Simulation summary

(010) CsPrGaPS2 surface [Cmcm] | r²SCAN+rVV10 (remark: 4f levels left out) | surface ionization energy 2.5 eV
(100) SrLaAgSe3 surface [P2_1/m], 15.3 Å slab | PBEsol | surface ionization energy 5.2 eV
(20-1) Ag2ZrTe3 surface [C2/m], Te-terminated, with Te and Zr beneath, from the bulk band edges | HSE06 | surface ionization energy 5.3 eV
(100) antiperovskite Na3OCl surface, NaCl-terminated, with Na2O beneath, from the bulk band edges | HSE06 | surface ionization energy 4.6 eV
(0001) aluminum monotelluride surface [P6_3/mmc] | r²SCAN+rVV10 | surface ionization energy 5.2 eV
tetragonal CsAuI3 perovskite [I4/mmm], (101) surface, ending in half a plane of Cs over I, from the bulk band edges | r²SCAN+rVV10 | surface ionization energy 5.5 eV
BiMnGaO5 [Pbam], (100) surface, ending in BiO2 over GaO2, from the bulk band edges | HSE06 | surface ionization energy 6.2 eV
Na6CoSe4 [P63mc], (10-10) surface, ending in Na over 2 Na, from the bulk band edges | HSE06 | surface ionization energy 4.2 eV
Ca2YW2O8(AsO4) [I4_1/a], (116) surface plane, O-terminated, with O, O and O beneath, from the bulk band edges | r2SCAN | surface ionization energy 8.0 eV
(10-1) lead sesquioxide surface [P2_1/c], O-terminated, with O and O beneath, from the bulk band edges | HSE06 | surface ionization energy 6.5 eV
(110) silicon tetrafluoride surface [I-43m] | r²SCAN+D4 | surface ionization energy 11.0 eV
(110) KBi2CuS4 surface [Cmc2_1], S-terminated, with Bi beneath, from the bulk band edges | r2SCAN | surface ionization energy 4.3 eV
(111) rubidium oxalate surface [Pbam], O-terminated, with Rb beneath, from the bulk band edges | HSE06 | surface ionization energy 6.1 eV
(111) antifluorite potassium polonide surface, 14.3 Å slab | r²SCAN+D4 | surface ionization energy 3.6 eV
(110) AgInSeS surface [I2_12_12_1], AgInSe2-terminated, with S beneath, from the bulk band edges | r²SCAN+rVV10 | surface ionization energy 5.8 eV
(10-1) Ba2Sc2O5 surface [C2/c], ScO-terminated, with O beneath, from the bulk band edges | HSE06 | surface ionization energy 6.2 eV
(01-12) Ga3AlO6 surface [R-3], terminated by 2 O, with GaAl, 2 O and 2 Ga beneath, from the bulk band edges | HSE06 | surface ionization energy 9.2 eV
(101) Sr3Cu2Fe2O5S2 surface [I4/mmm], terminated by half a plane of Sr, with O beneath, from the bulk band edges | HSE06 | surface ionization energy 3.7 eV
(101) Ag2Cu2O3 surface [I4_1/amd], terminated by 2 O, with AgCu3 beneath, from the bulk band edges | HSE06 | surface ionization energy 6.5 eV
(110) cubic ruthenium diselenide surface, Se-terminated, with Ru2Se2 beneath, from the bulk band edges | r2SCAN | surface ionization energy 5.4 eV
Gd2ZnO4 [C2/m], (311) surface, ending in half a plane of Gd2ZnO over half a plane of O, half a plane of O, half a plane of Gd2ZnO and Gd2ZnO, from the bulk band edges | r2SCAN | surface ionization energy 5.2 eV
(013) Na2Pd3O4 surface [Immm], NaO-terminated, with Pd beneath, from the bulk band edges | r2SCAN | surface ionization energy 3.8 eV
(110) Rb2WCl6 surface [C2/m], RbCl3-terminated, with W beneath, from the bulk band edges | r²SCAN+U+rVV10 | surface ionization energy 6.0 eV
(001) Nb2P4O15 surface [P2_1], O-terminated, with 2 O beneath, from the bulk band edges | HSE06 | surface ionization energy 9.8 eV
BaPr2NiO5 [Immm], (011) surface, ending in half a plane of Ba over O, from the bulk band edges | HSE06 (remark: 4f levels left out) | surface ionization energy 3.7 eV
(001) Na2Li2B2O5 surface [Cmcm], terminated by half a plane of NaO, with B beneath, from the bulk band edges | HSE06 | surface ionization energy 5.6 eV
(10-11) SrCd2As2 surface [P-3m1], Cd-terminated, with As beneath, from the bulk band edges | r²SCAN+rVV10 | surface ionization energy 3.9 eV
(010) Y2MgHfO6 surface [P2_1/c], terminated by 2 O, with YO beneath, from the bulk band edges | HSE06 | surface ionization energy 7.3 eV
(010) Rb2PdP2 surface [Cmcm] | r2SCAN | surface ionization energy 1.6 eV
(100) Fe2Se3S surface [Pm], Se-terminated, with Fe beneath, from the bulk band edges | HSE06 | surface ionization energy 5.9 eV
brookite (titanium dioxide), (010) surface plane, O-terminated, with Ti beneath, from the bulk band edges | HSE06 | surface ionization energy 8.8 eV [experimental value: TiO2 (anatase, I41/amd): surface ionisation energy 7.3 eV (valence band maximum relative to vacuum)]
(11-20) magnesium hexafluorostannate surface [R-3], terminated by half a plane of F, with half a plane of F and F beneath, from the bulk band edges | HSE06 | surface ionization energy 12.7 eV